Computed values

Crystal & Space group & Method & Result \\
\hline
Au & I4/mmm & DFT-PBEsol & cell volume V 34.76 Å³; number of atoms in the cell 2 \\
Ta3PdPt2 & P4/mmm & DFT-r2SCAN & cell volume V (Z = 1) 96.64 Å³ \\